First-principles data

According to an independent-particle absorption spectrum (r2SCAN+rVV10, shifted to G0W0's gap), NbTeI [R3m] (gap: G0W0, wavelength: 1064, thickness: 500) (remark: on G0W0's gap) has a linear absorption coefficient at a wavelength of 1064 nm of 0.14 per μm, a theoretical maximum solar cell efficiency for a film 500 nm thick of 22.8 %, an index of refraction at 1064 nm of 3.50 and a birefringence (λ = 1064 nm) of 0.290.